DFT results

[SevenNet-0 (machine-learned potential)] KCO (I4/mmm): cell volume V = 229.2 Å³, number of atoms in the cell = 12